When RuNiGe2 (P4/mmm) is calculated with PET-OMat-S (machine-learned potential), the stiffness matrix element C44 is 25.78 GPa, the Poisson's ratio (Voigt–Reuss–Hill average) is 0.406, the polycrystalline longitudinal sound velocity is 4.710 km s⁻¹, the vt (polycrystal) is 1.875 km s⁻¹ and the elastic Debye temperature θD is 265.3 K.